Computed values

crystal & space group & method & result \\
\hline
KLuBeTe$_3$ & Cmcm, #63 & r²SCAN+rVV10 & unit cell volume (Z = 4) 733.0 Å³ \\
Nb$_3$Co$_2$Cu & P-3m1, #164 & r²SCAN & cell volume V (Z = 1) 85.22 Å³; volume per atom 14.20 Å³ \\
ScAuBe & P-62m & r²SCAN & cell volume V 146.8 Å³; number of atoms in the cell 9; volume per atom 16.31 Å³ \\
MgZr$_{11}$Si$_8$ & P4/m, #83 & PBE & unit cell volume (20 atoms) 372.5 Å³ \\